formula & symmetry & system & expt. & functional & remark & result \\
\hline
monoclinic LaC & #12 & - & - & r2SCAN & - & principal EFG component V_zz at the La site 7.43 ×10²¹ V/m²; lanthanum electric field gradient (EFG) asymmetry parameter 0.38; magnitude of the La quadrupole coupling constant 37.0 MHz; highest La NQR frequency 7.81 MHz; principal EFG component V_zz at the C site -2.95 ×10²¹ V/m²; carbon electric field gradient (EFG) asymmetry parameter 0.02 \\
orthorhombic Sn3TiO8 & #71 & hole carriers & - & HSE06 + SOC & - & thermopower at 900 K for a doping level of 1e+18 cm⁻³ 705 μV/K; thermopower at 900 K for a doping level of 1e+19 cm⁻³ 507 μV/K; thermopower at 900 K for a doping level of 1e+20 cm⁻³ 311 μV/K; thermopower at 900 K for a doping level of 1e+21 cm⁻³ 140 μV/K \\
aluminum arsenide (AlAs) & - & Ag_i diffusion, zinc-blende, 1+ charge state & - & r2SCAN & - & 3D migration barrier 0.30 eV \\
triclinic calcium pyrovanadate (Ca2V2O7) & #2 & hole carriers & - & HSE06 + SOC & The holes are so heavy that they may hop rather than move in bands, which the calculation assumes & thermopower at 900 K for a doping level of 1e+18 cm⁻³ 831 μV/K; thermopower at 900 K for a doping level of 1e+19 cm⁻³ 633 μV/K; thermopower at 900 K for a doping level of 1e+20 cm⁻³ 435 μV/K; thermopower at 900 K for a doping level of 1e+21 cm⁻³ 240 μV/K \\
monoclinic Ca2(C2O4)Cl2·2H2O & #12 & - & - & r2SCAN & - & position of the strongest infrared absorption band 3480 1/cm; infrared intensity I_IR of the strongest IR-active phonon 2762 km/mol; total infrared absorption intensity 10900 km/mol; largest ω_LO among the polar modes 3517 1/cm \\
orthorhombic CuSrBr3 & #33 & - & - & r2SCAN+rVV10 & - & minimum copper–bromine bond distance d_min 2.33 Å; minimum strontium–bromine bond distance d_min 3.05 Å \\
monoclinic C18H14ClNO3 & #4 & - & - & r2SCAN+rVV10 & - & m*_DOS (electrons) 16 mₑ; effective density of states in the conduction band at 300 K 1.6e+21 cm⁻³; energy of the next conduction band above the lowest one 0.00 eV; effective mass of holes 6.1 mₑ; effective hole mass for density of states calculations 5.1 mₑ; effective DOS N_v (T = 300 K) 2.9e+20 cm⁻³ \\
triclinic TaMnO3F & #2 & - & - & r2SCAN+U and HSE06 & - & largest ω_LO among the polar modes 1009 1/cm \\
SrAu2P4 & Fddd & (013) surface, ending in P over P and SrAu2 & - & r2SCAN & - & workfunction 4.5 eV \\
cubic calcium (Ca) & #229 & (100) slab & Ca (Fm-3m): work function = 2.8 eV (average of many determinations) & r2SCAN & - & workfunction 2.8 eV \\
tetragonal ZnPt6W & #123 & Va_Zn (q = 0), 32-atom simulation cell, with respect to the elemental phases & - & HSE06 & doubtful: it includes the strain energy of another functional's geometry & energy of formation 2.2 eV \\
orthorhombic Zn2BeSeTe2 & #44 & - & - & SevenNet-0+D3(BJ) (machine-learned potential) & - & lowest optical phonon frequency at Γ (imaginary shown as negative) 44.44 1/cm \\
trigonal Ni2RhIr7 & #156 & under uniaxial strain of -3% in the [0001] direction & - & HSE06 & doubtful: the average over energy may be far from the value at the Fermi level itself, and can even change the other way & DOS within ~0.2 eV of E_F 0.881 states/eV per atom \\
monoclinic VCdI4 & #12 & - & - & r2SCAN+U+rVV10 & - & effective hole mass for density of states calculations 2.8 mₑ; effective DOS N_v (T = 300 K) 1.2e+20 cm⁻³; energy offset ΔE to the next same-spin valence band 0.02 eV \\
cubic Al8Ir4V3 & #221 & - & - & r2SCAN & - & CIELAB lightness L* 71; a* (CIELAB colour) 6; color parameter b* 1; CIE 1976 a,b chroma 6 \\
cubic Fe3CuSr4O12 & #229 & - & - & r2SCAN+U & - & net magnetization 0.5 Bohr magnetons per atom \\
Ti7In & Fm-3m & - & - & PBEsol & - & lowest optical phonon frequency at Γ (imaginary shown as negative) -65.29 1/cm \\
rutile-type iridium oxide & - & isolated Cr solute atom & - & r2SCAN & it replaces Ir & solution enthalpy at the solid solubility limit 0.06 eV; ΔV -2.8 Å³ per solute atom; μ_solute 2.2 μ_B \\
monoclinic Li2SeO4·H2O & #4 & - & - & r2SCAN & - & electron effective mass along the b axis 0.67 mₑ; electron effective mass along a direction 19° from [100] 0.70 mₑ; electron effective mass at 19° from c* 0.80 mₑ \\
hexagonal zinc oxide (ZnO) & #186 & - & ZnO (hexagonal, P63mc): size of the birefringence = 0.016 (at 589 nm); ZnO (wurtzite, P63mc): refractive index = 2.029 (one of two listed values), electronic permittivity = 4 & r2SCAN shifted to the HSE06 gap & - & RI (long-wavelength limit) 1.96; optical dielectric constant 3.83; n(589 nm) 2.09; long-wavelength birefringence 0.002; Δn(589 nm) 0.000; threshold energy for direct absorption of 1 per micrometer 2.44 eV \\
monoclinic VNaO2F2 & #4 & Mg_Na & - & r2SCAN with HSE06 band edges & further charges may be stable & ZPL (h⁺ capture at q = 0) 2.69 eV; relaxation energy E_rel (hole capture, initial charge 0) 0.90 eV; ⟨ħω⟩ (h⁺ capture, initial q = 0) 82 meV; lower-bound estimate of the Huang–Rhys parameter S for hole trapping in charge state 0 11.0; classical hole capture barrier from the configuration coordinate diagram (initial charge 0) 0.88 eV; E_em (radiative h⁺ capture, initial charge 0) 1.78 eV \\
hexagonal Bi2Ge3O9 & #176 & - & - & PBE0 & - & computed direct gap E_g^dir 5.40 eV \\
monoclinic BiTeSe & #12 & hole carriers & - & HSE06 + SOC & - & thermopower at 600 K for a doping level of 1e+18 cm⁻³ 49 μV/K; thermopower at 600 K for a doping level of 1e+19 cm⁻³ 150 μV/K; thermopower at 600 K for a doping level of 1e+20 cm⁻³ 205 μV/K; thermopower at 600 K for a doping level of 1e+21 cm⁻³ 89 μV/K \\
TlGa2UBr8 & P2/m & - & - & r2SCAN+rVV10 & - & conduction-band effective mass 17.00 mₑ \\